DFT results

rhombohedral CrF3 (R-3c, rhombohedral) | r²SCAN+rVV10 | cell volume (hexagonal axes): 270.7 Å³ | number of atoms in the cell: 24 | volume per atom: 11.28 Å³
NbPS (Immm) | DFT-r2SCAN | unit cell volume: 196.2 Å³ | number of atoms in the cell: 12
orthorhombic ZrNb3O8 (Cmmm, orthorhombic) | SevenNet-l3i5 (machine-learned potential) | unit cell volume: 260.3 Å³ | number of formula units Z: 2 | volume per atom: 10.84 Å³
tetragonal Ni4Pd3Co (P4/mmm, tetragonal) | DFT-HSE06 (remark: doubtful: the cell isn't fully relaxed) | conventional cell volume: 106.2 Å³ | number of formula units Z: 1